First-principles data

Within r²SCAN, CaPtTeO6 [P312] is found to have a Ca-projected mean phonon frequency of 206 cm-1, a Pt-projected mean phonon frequency of 203 cm-1, a Te-projected mean phonon frequency of 255 cm-1 and an O-projected mean phonon frequency of 480 cm-1. Within r²SCAN, Pb6TeO12(21-31) surface [R3] is found to have a surface energy per unit area of 0.56 J/m². NaLi2Ba3H9 [P-3m1] was studied in r²SCAN, where its V/N equals 13.5 Å^3/atom. C2/c Ta6S(10-1) on P-1 HfZrO4(001) [baddeleyite (001)] was studied in r2SCAN+rVV10 with HSE06 band edges (remark: this method failed a lab check: a barrier's change between two metals on one substrate), where its electron injection barrier equals 1.25 eV and its hole injection barrier equals 4.12 eV. Within r²SCAN, Ni2PdGa [P4/mmm] is found to have a bare intraband plasma frequency ħω_p of 4.34 eV, an unscreened plasma energy (minimum over polarisation directions) of 4.06 eV, a lowest plasmon energy of 15.75 eV, a negative of the ratio of the real to the imaginary part of the permittivity at 633 nm of 0.49, a solar-weighted absorptance of an optically thick sample of 34 % and a VLT (10 nm film) of 18 %. Within r²SCAN, SrRh2P2(001) surface [I4/mmm] is found to have a surface energy per unit area of 0.77 J/m². LaLuNi2Si4 [Amm2] was studied in r²SCAN, where its La 5d partial density of states at the Fermi level per eV per La atom equals 0.44, its La 4f partial density of states at the Fermi level per eV per La atom equals 0.080, its Lu 5d partial density of states at the Fermi level per eV per Lu atom equals 0.42, its Lu 4f partial density of states at the Fermi level per eV per Lu atom equals 0.003, its Ni 3d partial density of states at the Fermi level per eV per Ni atom equals 0.33 and its Si 3p partial density of states at the Fermi level per eV per Si atom equals 0.20. Conduction electrons in BaCu2S2 [I4/mmm] was studied in r2SCAN + SOC (remark: The undoped crystal's own electrons and holes change the coefficient by 10 μV/K or more up to 10¹⁹ per cm³ at 900 K, and the second set's often at heavier doping and lower temperature too. Those values hang on the gap, and on giving electrons and holes the same relaxation time. r2SCAN usually makes a gap too narrow. HSE06 gives these bands a gap of 1.45 eV), where its (PF/τ)_max (300 K) equals 4.7 ×10¹⁰ W/(m K² s), its (PF/τ)_max (600 K) equals 14 ×10¹⁰ W/(m K² s) and its (PF/τ)_max (900 K) equals 22 ×10¹⁰ W/(m K² s). Yb replacing Y (Yb_Y) in amorphous Y–O (40 at.% Y and 60 at.% O) (mean over sites) was studied in HSE (remark: this method failed its lab check; a learned potential made the glass; the carrier often lies away from the defect), where its donor level (+/0) above E_v equals 0.64 eV and its donor level (+/0) below E_c equals 4.56 eV. An interstitial C atom (C_i) in amorphous In–O (40 at.% In and 60 at.% O) (mean over sites) was studied in r²SCAN (remark: the same calculation in HSE06 failed its lab check; a learned potential made the glass; only 2 of 5 sites gave a value), where its transition level (4+/2+) above E_v equals 1.18 eV. a zinc-blende BeTe (110)/orthorhombic BaMgF4 (010) stack was studied in r2SCAN+rVV10 with HSE06 band edges, where its valence band offset (BeTe relative to BaMgF4) equals 6.49 eV and its conduction band offset (BeTe relative to BaMgF4) equals -0.59 eV. Within r²SCAN, Co2Ge3 [P-3m1] (no spin) is found to have a ρ_calc of 8.22 g/cm3, an E_coh per atom of 4.16 eV atom⁻¹ and a Fermi-level density of states of 0.552 per eV per atom. Cl replacing S (Cl_S) (site 2 of 3) in Re2S3Te [P-1] (1 in 18) was studied in r2SCAN+D3(BJ), where its net μ_spin per cell equals 1 Bohr magnetons and its maximum site-projected spin moment equals 0.548 Bohr magnetons. Within GGA-PBEsol, Y2NP [P4/nmm] (at 2 GPa) is found to have a V/N of 19.2 Å^3/atom. Within GGA-PBEsol, Ga4PAsSb2 [Amm2] is found to have a θ_D^el of 294.8 K. Within HLE17, C14H10Br2 [P21/c] (at 1.5 GPa) is found to have a computed lowest direct bandgap of 3.700 eV. Within r2SCAN+rVV10, Rb3BS3 [P21/c] is found to have a band gap pressure coefficient of -21.6 meV/GPa, a computed ∂E_g/∂(ln V) of 0.34 eV, a computed derivative of the smallest direct gap with respect to ln V of 0.47 eV and a hydrostatic bulk modulus of 15.7 GPa. amorphous Si52C23H18B7 at 1.902 g/cm³ was studied in r2SCAN+rVV10 (remark: a learned potential made the glass), where its Cahill-Pohl minimum thermal conductivity at room temperature equals 1.1 W/(m·K), its Cahill-Pohl lower limit to the thermal conductivity at high T equals 1.4 W/(m·K), its longitudinal sound velocity equals 6.99 km s⁻¹ and its transverse elastic wave velocity equals 4.35 km s⁻¹. Within MACE-MPA-0 (machine-learned potential), Mg2AgInS4 [I-42m] (remark: without LO-TO splitting) is found to have a maximum zone-center phonon frequency (no LO-TO splitting) of 313 cm-1. TiIrGe [P63/mmc] was studied in r²SCAN, where its cell parameter a equals 4.334 angstrom, its lattice parameter c equals 5.472 angstrom, its ρ_calc equals 11.67 g/cm3 and its mean nearest-neighbour distance equals 2.580 angstrom. CaHfPd2 [P4/mmm] was studied in r²SCAN, where its single-crystal elastic constant C11 equals 150 GPa, its single-crystal elastic constant C12 equals 72.4 GPa, its single-crystal elastic constant C13 equals 54.7 GPa, its single-crystal elastic constant C33 equals 131 GPa, its single-crystal elastic constant C44 equals 28.0 GPa and its single-crystal elastic constant C66 equals 43.9 GPa. HfZr2Sn [P4/mmm] was studied in r²SCAN, where its formation energy per atom equals -0.35 eV atom⁻¹. Within r2SCAN+U, V25O32 [P1] is found to have a modulus of elasticity in shear of 88 GPa and a modulus of elasticity in tension of 227 GPa. Within r2SCAN with HSE06 band edges, AuGa2/BeTe (001) (remark: this method failed a lab check: a barrier's change between two contacts on one III–V crystal; this method failed a lab check: a barrier's change between two nitrides or other such compounds on Si or Ge) is found to have an electron injection barrier of 1.52 eV and a hole injection barrier of 0.89 eV. YPtAl [P-62m] was studied in HSE, where its elastic tensor component C44 equals 54.17 GPa, its VRH Poisson's ratio equals 0.345, its longitudinal wave speed c_L in a polycrystal equals 4.393 km s⁻¹, its polycrystalline transverse sound velocity equals 2.136 km s⁻¹ and its θ_D^el equals 264.9 K. Within r2SCAN, from the optical spectrum, Ca3Cu2Ge3 [Cmcm] is found to have a Drude plasma frequency of 3.37 eV. Within HSE, Nb2NiAl3 [R-3m] (remark: without LO-TO splitting) is found to have a maximum zone-center phonon frequency (no LO-TO splitting) of 537 cm-1. Within HSE, Ca2Pd2In3(100) surface [C2/m] (9.5 Å film) is found to have a computed band gap of 0.00 eV. Within r²SCAN, Y2PtZn [P21/m] is found to have a magnetic moment of 0.00 μB per atom. Ba2ZnSc(BO3)3 [P-1] was studied in r²SCAN, where its V/N equals 13.0 Å^3/atom. MgFeAlO4 [P4122] was studied in r2SCAN+U, where its nearest-neighbour Fe–O distance equals 1.89 angstrom, its nearest-neighbour Al–O distance equals 1.90 angstrom and its nearest-neighbour Mg–O distance equals 2.04 angstrom. TiSb2 [I4/mcm] was studied in HSE06 + SOC, where its undoped electrical conductivity over relaxation time along the a axis at room temperature equals 62 ×10¹⁸ per Ω m s, its undoped electrical conductivity over relaxation time along the a axis at 600 K equals 64 ×10¹⁸ per Ω m s, its undoped electrical conductivity over relaxation time along the a axis at 900 K equals 70 ×10¹⁸ per Ω m s, its intrinsic σ/τ along c at room temperature equals 82 ×10¹⁸ per Ω m s, its intrinsic σ/τ along c at 600 K equals 82 ×10¹⁸ per Ω m s and its intrinsic σ/τ along c at 900 K equals 88 ×10¹⁸ per Ω m s.